Computed values

r2SCAN+U predicts that triclinic InFe₁₅GdSi₁₅O₄₈ [P1] has a formation energy from the elements of -2.5 eV atom⁻¹.
WC gives orthorhombic Sn₂Cu₃Co₃ [Pmmm] (remark: doubtful: it includes the strain energy of another functional's geometry) a formation energy from the elements of 0.1 eV atom⁻¹.
r2SCAN predicts that cubic NbHfBaNaO₆ [F4̄3m] has a formation energy from the elements of -3.3 eV atom⁻¹.
r2SCAN predicts that orthorhombic U₂Tl₂O₇ [Imma] has a formation energy from the elements of -2.7 eV atom⁻¹.